{"compound": "Ba2InBi3", "space_group": "Pnma", "method": "r2SCAN+rVV10", "nearest neighbours (In–Bi) [Å]": 3.03, "nearest neighbours (Bi–Bi) [Å]": 3.06, "nearest neighbours (Ba–Bi) [Å]": 3.53}
{"compound": "Sr19In8N7", "space_group": "Fm-3m", "method": "r2SCAN+rVV10", "nearest neighbours (Sr–N) [Å]": 2.48, "nearest neighbours (In–In) [Å]": 3.14}
{"compound": "B2 Co2 Tb1", "space_group": "I4/mmm", "method": "r2SCAN", "nearest neighbours (Co–B) [Å]": 1.98, "nearest neighbours (Tb–B) [Å]": 2.90}
{"compound": "Eu2SnO4", "space_group": "Pbam", "method": "r2SCAN", "nearest neighbours (Sn–O) [Å]": 2.05, "nearest neighbours (Eu–O) [Å]": 2.46}
{"compound": "Gd2NiPtO6", "space_group": "P21/c", "method": "r2SCAN+U", "nearest neighbours (Pt–O) [Å]": 2.02, "nearest neighbours (Ni–O) [Å]": 2.03, "nearest neighbours (Gd–O) [Å]": 2.27}
{"compound": "Hf1 Ni5", "space_group": "Cmmm", "method": "r2SCAN", "nearest neighbours (Ni–Ni) [Å]": 2.43, "nearest neighbours (Hf–Ni) [Å]": 2.58}
{"compound": "Br2 Cl6 Pu1", "space_group": "C2/c", "method": "r2SCAN+rVV10", "nearest neighbours (Br–Cl) [Å]": 2.38, "nearest neighbours (Pu–Cl) [Å]": 2.47}
{"compound": "Mg3In2Sn6", "space_group": "P-1", "method": "r2SCAN", "nearest neighbours (Mg–Sn) [Å]": 3.04, "nearest neighbours (Sn–Sn) [Å]": 3.13, "nearest neighbours (In–Sn) [Å]": 3.24}
{"compound": "C7H6S4", "space_group": "P21/c", "method": "r2SCAN+rVV10", "nearest neighbours (C–H) [Å]": 1.09, "nearest neighbours (C–C) [Å]": 1.37, "nearest neighbours (C–S) [Å]": 1.66}
{"compound": "Ca2Ga2Sn2O9", "space_group": "Pbcn", "method": "r2SCAN", "nearest neighbours (Ga–O) [Å]": 1.82, "nearest neighbours (Sn–O) [Å]": 2.02, "nearest neighbours (Ca–O) [Å]": 2.29}
{"compound": "La2 Pt1 Rh3 Si4", "space_group": "P-4m2", "method": "r2SCAN", "nearest neighbours (Rh–Si) [Å]": 2.44, "nearest neighbours (Pt–Si) [Å]": 2.48, "nearest neighbours (La–Rh) [Å]": 3.18}
{"compound": "RbGdTeS", "space_group": "R3m", "method": "r2SCAN+rVV10", "nearest neighbours (Gd–S) [Å]": 2.83, "nearest neighbours (Gd–Te) [Å]": 3.09, "nearest neighbours (Rb–S) [Å]": 3.38}
{"compound": "C9H9CuIN3", "space_group": "P-1", "method": "r2SCAN+rVV10", "nearest neighbours (C–H) [Å]": 1.08, "nearest neighbours (C–N) [Å]": 1.33, "nearest neighbours (N–N) [Å]": 1.36, "nearest neighbours (Cu–N) [Å]": 2.03, "nearest neighbours (Cu–I) [Å]": 2.58}
{"compound": "At1 F2 K1", "space_group": "R-3m", "method": "r2SCAN", "nearest neighbours (At–F) [Å]": 2.20, "nearest neighbours (K–F) [Å]": 2.73}
{"compound": "Cd1 Cs2 H6 Ni1", "space_group": "Fm-3m", "method": "r2SCAN", "nearest neighbours (Ni–H) [Å]": 1.51, "nearest neighbours (Cd–H) [Å]": 2.91, "nearest neighbours (Cs–H) [Å]": 3.21}
{"compound": "LaRhIn", "space_group": "P21/m", "method": "r2SCAN", "nearest neighbours (Rh–In) [Å]": 2.77, "nearest neighbours (La–Rh) [Å]": 2.89}
{"compound": "HoB4 (holmium tetraboride)", "space_group": "P4/mbm", "method": "r2SCAN", "nearest neighbours (B–B) [Å]": 1.62, "nearest neighbours (Ho–B) [Å]": 2.71}
{"compound": "EuTiO3Br", "space_group": "C2/m", "method": "r2SCAN", "nearest neighbours (Ti–O) [Å]": 1.85, "nearest neighbours (Eu–O) [Å]": 2.21, "nearest neighbours (Eu–Br) [Å]": 3.05}
{"compound": "Po2 Rb1 Ti1", "space_group": "C2/c", "method": "r2SCAN+rVV10", "nearest neighbours (Ti–Po) [Å]": 2.75, "nearest neighbours (Rb–Po) [Å]": 3.82}
{"compound": "Rb3 Sn4 Zn1", "space_group": "Pmmn", "method": "r2SCAN", "nearest neighbours (Zn–Sn) [Å]": 2.73, "nearest neighbours (Rb–Zn) [Å]": 3.64, "nearest neighbours (Rb–Sn) [Å]": 3.68}
{"compound": "Ag1 Ge4 Ir3 Sr2", "space_group": "P-4m2", "method": "r2SCAN", "nearest neighbours (Ir–Ge) [Å]": 2.47, "nearest neighbours (Ag–Ge) [Å]": 2.58, "nearest neighbours (Sr–Ge) [Å]": 3.31}
{"compound": "Cl2 Cs2 F2 Hg1", "space_group": "I4/mmm", "method": "r2SCAN+rVV10", "nearest neighbours (Hg–F) [Å]": 2.43, "nearest neighbours (Hg–Cl) [Å]": 2.50, "nearest neighbours (Cs–F) [Å]": 3.10}
{"compound": "Bi1 F1 O2 Pb1", "space_group": "P3m1", "method": "r2SCAN+rVV10", "nearest neighbours (Bi–O) [Å]": 2.15, "nearest neighbours (Pb–O) [Å]": 2.39, "nearest neighbours (Bi–F) [Å]": 2.65}
{"compound": "SrMg2Ga2N4", "space_group": "Cm", "method": "r2SCAN", "nearest neighbours (Ga–N) [Å]": 1.93, "nearest neighbours (Mg–N) [Å]": 2.03, "nearest neighbours (Sr–N) [Å]": 2.72}